We ran r2SCAN meta-GGA on rhombohedral Co$_8$ZrSc$_3$ (space group R3m) and found that its closest Co–Co contact distance is 2.43 Å, its shortest Sc–Co bond length is 2.84 Å and its shortest Zr–Co bond length is 2.85 Å.

When orthorhombic Zn$_5$Au$_2$La (space group Immm) is calculated with r2SCAN meta-GGA, the shortest Au–Zn bond length is 2.54 Å and the shortest La–Au bond length is 3.22 Å.

We ran r2SCAN meta-GGA on monoclinic Ga$_5$Cu$_2$Sc$_5$ (space group C2/m) and found that its shortest Cu–Ga bond length is 2.43 Å, its closest Ga–Ga contact distance is 2.61 Å, its shortest Sc–Ga bond length is 2.75 Å and its shortest Sc–Cu bond length is 2.80 Å.

We ran r2SCAN meta-GGA on orthorhombic Ga$_5$Au$_3$Sr$_2$ (space group Ibam) and found that its shortest Au–Ga bond length is 2.57 Å, its closest Ga–Ga contact distance is 2.62 Å and its shortest Sr–Ga bond length is 3.35 Å.

We ran r2SCAN meta-GGA on tetragonal AlInPd$_5$ (space group P4/mmm) and found that its shortest Pd–Al bond length is 2.50 Å, its shortest Pd–In bond length is 2.82 Å and its closest Pd–Pd contact distance is 2.82 Å.

When monoclinic RhOsTh$_4$Te$_2$ (space group P2/m) is calculated with r2SCAN+rVV10, the shortest Th–Os bond length is 2.83 Å, the shortest Th–Rh bond length is 2.87 Å and the shortest Th–Te bond length is 3.31 Å.

When monoclinic Th$_2$CBr$_3$ (space group C2/m) is calculated with r2SCAN+rVV10, the shortest Th–C bond length is 2.36 Å and the shortest Th–Br bond length is 3.01 Å.

We ran r2SCAN meta-GGA on Tl2SrCaF6 (space group P21/c) and found that its shortest Ca–F bond length is 2.25 Å, its shortest Sr–F bond length is 2.40 Å and its shortest Tl–F bond length is 2.76 Å.

We ran r2SCAN+rVV10 on monoclinic C$_{16}$H$_{13}$NO$_5$S$_2$Se (space group P2$_1$) and found that its shortest C–S bond length is 1.71 Å and its shortest C–Se bond length is 1.85 Å.

When tetragonal Ag$_5$Sc$_4$Sr (space group P4/mmm) is calculated with r2SCAN meta-GGA, the shortest Sc–Ag bond length is 2.89 Å and the shortest Sr–Ag bond length is 3.37 Å.

We ran r2SCAN+rVV10 on KNaSnBr6 (space group P-31c) and found that its shortest Sn–Br bond length is 2.63 Å, its shortest Na–Br bond length is 2.92 Å and its shortest K–Br bond length is 3.22 Å.

We ran r2SCAN meta-GGA on SrCdAs2O7 (space group P-1) and found that its shortest As–O bond length is 1.66 Å, its shortest Cd–O bond length is 2.25 Å and its shortest Sr–O bond length is 2.52 Å.